HSE predicts that PbCd2Ni2O6 (space group C2/m) has a largest magnitude of the magnetisation integrated over one Ni-centred atomic sphere of 1.70 μB.